With PET-OMAD-S (machine-learned potential), we obtain for Ti3Pt2Ga (P4/mmm) a lowest zone-center optical phonon frequency (negative if imaginary) of 65.63 cm⁻¹.
With PET-OMat-S (machine-learned potential), we obtain for Ir2Cu2Pt (C2/m) a lowest zone-center optical phonon frequency (negative if imaginary) of 43.98 cm⁻¹.
Calculations on In$_{5}$AlAs$_{6}$ (P3m1) with PET-MAD-S 1.6+D3(BJ) (machine-learned potential) yield a lowest zone-center optical phonon frequency (negative if imaginary) of 29.22 cm⁻¹.
Calculations on Zn$_{4}$SSe$_{2}$Te (Amm2) with PET-OMAD-S (machine-learned potential) yield a lowest zone-center optical phonon frequency (negative if imaginary) of 42.70 cm⁻¹, an average κ$_{L}$ at 300 K of 9.544 W/(m K) and an average lattice thermal conductivity of the isotopically pure crystal at 300 K of 9.905 W/(m K).